First-principles data

| crystal | symmetry | theory | result |
|---|---|---|---|
| monoclinic La₅Fe₂ | #15 | r²SCAN | distance to the convex hull 183 meV per atom; energy of cohesion 3.96 eV atom⁻¹; Fermi-level density of states 1.12 per eV per atom; Sommerfeld parameter γ from the bare DOS at E_F 18.41 mJ/(mol K²); ρ 6.46 g/cc |
| Ti3GeC | Cmcm | r²SCAN | distance to the convex hull 0.0 meV per atom; energy of cohesion 5.97 eV atom⁻¹; Fermi-level density of states 0.61 per eV per atom; Sommerfeld parameter γ from the bare DOS at E_F 7.15 mJ/(mol K²); ρ 5.47 g/cc |
| rhombohedral La₇SnCl₁₂ | #148 | r²SCAN+rVV10 | distance to the convex hull 87 meV per atom; energy of cohesion 4.78 eV atom⁻¹; Fermi-level density of states 0.09 per eV per atom; Sommerfeld parameter γ from the bare DOS at E_F 4.4 mJ/(mol K²); ρ 4.25 g/cc; DFT+SOC formation energy -2.344 eV atom⁻¹ |
| orthorhombic RaCrN₂ | #64 | r²SCAN | distance to the convex hull 12 meV per atom; energy of cohesion 4.51 eV atom⁻¹; Fermi-level density of states 0.17 per eV per atom; Sommerfeld parameter γ from the bare DOS at E_F 1.56 mJ/(mol K²); ρ 7.40 g/cc; DFT+SOC formation energy -0.878 eV atom⁻¹ |